First-principles data

C16H24F4CuN2 (space group C2, monoclinic) / r2SCAN+D3(BJ) / volume of the conventional unit cell: 803.7 Å³ / number of formula units Z: 2
cubic perovskite AgMgF3 (space group Pm-3m, cubic) / DFT-r2SCAN / volume of the conventional unit cell (Z = 1): 59.80 Å³
MnNi12In3 intermetallic (space group P4/mmm, tetragonal) / DFT-r2SCAN / volume of the conventional unit cell (16 atoms): 196.6 Å³
rock-salt zirconium(IV) carbide / PET-OMAD-S (machine-learned potential) / volume of the conventional unit cell (Z = 4): 101.7 Å³ / volume per atom: 12.72 Å³
cerium barium niobium oxide CeBa2NbO6 (space group P4/mmm, tetragonal) / DFT-PBE / volume of the conventional unit cell: 161.9 Å³ / number of formula units Z: 1 / volume per atom: 16.19 Å³
niobium molybdenum tin hydride Nb2MoSnH2 (space group P42/mmc, tetragonal) / DFT-r2SCAN / volume of the conventional unit cell (12 atoms): 154.7 Å³
KAsF4 (space group C2) / r2SCAN+rVV10 / volume of the conventional unit cell: 193.8 Å³ / number of formula units Z: 2
SeO2 (space group P42/mbc) / MACE-MPA-0+D3(BJ) (machine-learned potential) / volume of the conventional unit cell (Z = 8): 356.3 Å³
magnesium platinum boride Mg2Pt4B (space group Cmmm, orthorhombic) / DFT-PBEsol / volume of the conventional unit cell: 206.7 Å³ / number of atoms in the cell: 14
Tl2AgGaF6 (space group Fm-3m) / DFT-r2SCAN / volume of the conventional unit cell: 636.4 Å³ / number of formula units Z: 4 / volume per atom: 15.91 Å³
ScMnNiGa2 intermetallic (space group P4/nmm, tetragonal) / DFT-PBE / volume of the conventional unit cell (10 atoms): 157.9 Å³
fluorite-type plumbous fluoride / LAK / volume of the conventional unit cell (12 atoms): 214.2 Å³